First-principles data

Scandium-site chromium in BaCuScTe<sub>2</sub>Se in Cmcm was studied in r2SCAN+rVV10 with HSE06 band edges, where its transition level above valence band (0/-1) equals 0.77 eV and its transition level below conduction band (0/-1) equals 0.24 eV.
P21/c ZrO2(110) on R-3c Ba3W2O9(11-20) was studied in r2SCAN+rVV10, where its work of separation equals 0.85 J/m², its shortest distance across equals 2.14 Å and its interface dipole equals 1.68 eV.